r²SCAN gives ordered Y3CTe1.5S0.5 [C2/m] a real relative permittivity (n² − k²) at 633 nm of 13 and an Im(ε) at 633 nm of 6.1. r²SCAN predicts that Sc2Ru5AlB2 [P4/mbm] has a real relative permittivity (n² − k²) at 633 nm of -0.60 and an Im(ε) at 633 nm of 12. r²SCAN predicts that Ti6Sn2Si [P-62m] has a real relative permittivity (n² − k²) at 633 nm of -0.45 and an Im(ε) at 633 nm of 13. r²SCAN predicts that Ag5Al4 [C2/m] has a real relative permittivity (n² − k²) at 633 nm of -15 and an Im(ε) at 633 nm of 21.